Crystal; Space group; Theory; Result; experiment
orthorhombic Cs2LiVS4; No. 70; PBE; "density 2.90 g/cm³; energy above competing phases -39 meV/atom; cohesive energy 3.82 eV/atom"; -
tetragonal Hf3WOs4; No. 139; r2SCAN; "density 18.64 g/cm³; energy above competing phases 176 meV/atom; cohesive energy 7.85 eV/atom; states at Fermi level 0.73 per eV per atom"; -
tetragonal Mn2VF6; No. 136; PBE; "density 3.83 g/cm³; energy above competing phases 73 meV/atom; cohesive energy 4.61 eV/atom"; -
orthorhombic Ba2Pd2In; No. 43; r2SCAN; "density 6.96 g/cm³; energy above competing phases 10 meV/atom; cohesive energy 3.58 eV/atom; states at Fermi level 0.69 per eV per atom"; -
monoclinic KMn3O6; No. 8; r2SCAN+U; "density 3.53 g/cm³; energy above competing phases 10 meV/atom"; -
rhombohedral CuHf2N3; No. 166; r2SCAN; "density 9.94 g/cm³; energy above competing phases 34 meV/atom; cohesive energy 6.59 eV/atom"; -
Rb5Pd2Cl9; P2/m; r2SCAN+rVV10; "density 3.15 g/cm³; energy above competing phases 64 meV/atom; cohesive energy 3.23 eV/atom"; -
KBaScF6; P3; r2SCAN; "density 4.12 g/cm³; energy above competing phases 14 meV/atom; cohesive energy 5.35 eV/atom"; -
orthorhombic LuHfO2N; No. 62; r2SCAN+rVV10; "density 11.67 g/cm³; cohesive energy 7.47 eV/atom"; -
orthorhombic SrMn3O4; No. 31; r2SCAN+U; "density 4.41 g/cm³; energy above competing phases 35 meV/atom"; -
rock-salt RbCl; Fm-3m; r2SCAN+rVV10; "density 2.86 g/cm³; energy above competing phases -352 meV/atom; cohesive energy 3.35 eV/atom"; density 2.8 g/cm³ (cubic, given as specific gravity), cohesive energy 151.6 kcal/mol, or 3.287 eV per atom
trigonal Li5ReO6; No. 151; r2SCAN; "density 5.14 g/cm³; energy above competing phases -116 meV/atom; cohesive energy 4.85 eV/atom"; -
orthorhombic Ba2ZnAs2; No. 72; r2SCAN+rVV10; "density 5.39 g/cm³; energy above competing phases -57 meV/atom; cohesive energy 3.62 eV/atom"; -
Pt5Al3; Pbam; PBE; "density 14.74 g/cm³; energy above competing phases -6 meV/atom; cohesive energy 5.65 eV/atom; states at Fermi level 0.32 per eV per atom"; density 15.342 g/cm³ (X-ray)
triclinic Sb3AsO2S4; No. 2; r2SCAN+D4; "density 4.49 g/cm³; energy above competing phases 14 meV/atom"; -
Ca2PdPt2Be; C2/m; r2SCAN; "density 9.38 g/cm³; energy above competing phases 28 meV/atom; cohesive energy 4.75 eV/atom; states at Fermi level 0.26 per eV per atom"; -
monoclinic Co4F15; No. 10; r2SCAN+U; "density 2.77 g/cm³; energy above competing phases 54 meV/atom"; -
orthorhombic K5TlP2S; No. 44; r2SCAN+rVV10; "density 2.48 g/cm³; energy above competing phases 97 meV/atom; cohesive energy 2.53 eV/atom"; -
cubic SmTl; No. 221; r2SCAN; "density 10.40 g/cm³; energy above competing phases -13 meV/atom; states at Fermi level 0.61 per eV per atom"; -
orthorhombic Zr5SnSb3; No. 63; r2SCAN+rVV10; "density 7.87 g/cm³; energy above competing phases -1 meV/atom; cohesive energy 5.43 eV/atom; states at Fermi level 0.59 per eV per atom"; -
triclinic TlSeO3F; No. 2; r2SCAN+rVV10; "density 5.75 g/cm³; energy above competing phases 66 meV/atom; cohesive energy 3.47 eV/atom"; -
monoclinic Li2CrO3; No. 12; r2SCAN; "density 3.78 g/cm³; energy above competing phases 18 meV/atom; cohesive energy 4.79 eV/atom"; -
orthorhombic ScMo2Fe6Ga4; No. 71; r2SCAN; "density 7.78 g/cm³; cohesive energy 4.34 eV/atom; states at Fermi level 0.602 per eV per atom"; -
orthorhombic calcium stannate; -; r2SCAN; "density 5.55 g/cm³; cohesive energy 5.19 eV/atom"; density 5.572 g/cm³ (perovskite type, X-ray cell volume)
tetragonal YbC2 (ytterbium dicarbide); No. 139; r2SCAN; "density 7.81 g/cm³; cohesive energy 6.04 eV/atom; states at Fermi level 1.06 per eV per atom"; density 8.1 g/cm³
cubic DyNbRh6; No. 225; r2SCAN; "density 11.94 g/cm³; states at Fermi level 0.595 per eV per atom"; -
ZnIn2SeS3; P21/m; r2SCAN; "density 4.54 g/cm³; cohesive energy 3.33 eV/atom"; -
orthorhombic LiCaTaS4; No. 62; r2SCAN; "density 3.46 g/cm³; energy above competing phases 19 meV/atom; cohesive energy 4.92 eV/atom"; -
trigonal NaLiMnS2; No. 156; PBE; "density 2.61 g/cm³; energy above competing phases 1 meV/atom; cohesive energy 3.56 eV/atom"; -
rhombohedral InAsTe3; No. 160; r2SCAN+rVV10; "density 6.40 g/cm³; cohesive energy 2.82 eV/atom"; -
LiPd2InO6; C2/m; r2SCAN; "density 5.80 g/cm³; cohesive energy 3.96 eV/atom"; -
orthorhombic YCoO3 (yttrium cobaltite); No. 62; r2SCAN+U; density 6.35 g/cm³; -